r2SCAN run on NbRh [P4/mmm], (100) surface finished: surface energy γ = 2.60 J m⁻²